Cu2O(SeO3)2 (space group Pba2) by r²SCAN+rVV10 -> pressure coefficient of the band gap dE_g/dP 8.7 meV/GPa, calculated band-gap deformation potential dE_g/d ln V -0.31 eV, calculated logarithmic volume derivative of the minimum direct bandgap -0.35 eV, bulk modulus B 36.2 GPa
monoclinic C14H10O6U (space group C2/m, No. 12) by r²SCAN+rVV10 -> zz component of the U electric-field-gradient tensor in its principal axis system 103 ×10²¹ V/m², asymmetry parameter η of the U EFG tensor 0.33
monoclinic ferrous pyrophosphate (space group C2/m, No. 12) by r²SCAN+U -> mean Bader charge on iron atoms 1.56 e, mean Bader charge on phosphorus atoms 3.90 e, mean Bader charge on oxygen atoms -1.56 e
C12H9Ag3As2N2O12 (space group P-1) by r²SCAN+rVV10 -> valence-band density-of-states effective mass 6.6 m₀, effective density of states in the valence band at 300 K 4.2e+20 per cm³, ΔE(VB1–VB2) 0.06 eV
Rb3Na2PbF9 (space group P-3m1) by r²SCAN shifted to the HSE06 gap -> direct absorption onset at α = 1 μm⁻¹ 3.97 eV, calculated absorption edge offset above Eg 0.54 eV, direct absorption onset at α = 10 μm⁻¹ 6.58 eV, direct contribution to the absorption coefficient at 589 nm 0.00 per μm, ideal solar conversion efficiency of a 0.5 micron thick PV cell without phonon-assisted absorption 0.8 %
triclinic Ra(AsF6)2 (space group P1, No. 1) by r²SCAN+rVV10 -> effective density of states in the valence band at 300 K 5.1e+21 per cm³, ΔE(VB1–VB2) 0.01 eV
rhombohedral Rb2AuCl (space group R-3m, No. 166) by DFT (PBEsol) -> lowest zone-center optical phonon frequency (negative if imaginary) 52.20 cm^-1, mean high-frequency relative permittivity 3.142, direction-averaged n(0) 1.772, birefringence (ne − no) -0.073
orthorhombic YZrZn4 (space group Pmmm, No. 47) by DFT (r2SCAN) -> lightness (L*) 74, CIELAB red-green coordinate a* 6, b* value 10, chroma C* 11
hexagonal YAuSn (space group P63mc, No. 186) by DFT (r2SCAN) -> G 47.1 GPa, modulus of elasticity 120 GPa, Poisson ratio 0.27, crystallographic density Dx 9.51 g/cm^3, bulk modulus B 84.0 GPa, universal elastic anisotropy index 0.23
trigonal La3As2Bi (space group P-3m1, No. 164) by optB88-vdW -> average volume per atom 32.2 Å^3/atom
hexagonal NpAlGa (space group P6/mmm, No. 191), ordered, space group P6/mmm, 20% unlike pairs by HISS -> mean density of states in a window of roughly ±0.4 eV centred on EF 0.499 states/eV per atom, electron spin polarization in an energy window around EF 18.66 %, largest atomic spin magnetic moment 3.781 Bohr magnetons
monoclinic TiGeTe6 (space group C2/m, No. 12) by r²SCAN+SOC (remark: The undoped crystal's own electrons and holes change the coefficient by 10 μV/K or more up to 10¹⁹ per cm³ at 600 K and up to 10²⁰ at 900 K, and the second set's often at heavier doping and lower temperature too. Those values, of which some even have their sign reversed, hang on the gap, and on giving electrons and holes the same relaxation time. r2SCAN usually makes a gap too narrow. HSE06 gives these bands a gap of 0.48 eV) -> intrinsic Seebeck coefficient along the direction of highest electrical conductivity at 300 K 42 uV/K, intrinsic Seebeck coefficient along the direction of highest electrical conductivity at 600 K 29 uV/K, intrinsic Seebeck coefficient along the direction of highest electrical conductivity at 900 K -30 uV/K, Seebeck coefficient S of the undoped material at 300 K along the axis of second-highest conductivity -211 uV/K, Seebeck coefficient S of the undoped material at 600 K along the axis of second-highest conductivity -88 uV/K, Seebeck coefficient S of the undoped material at 900 K along the axis of second-highest conductivity 29 uV/K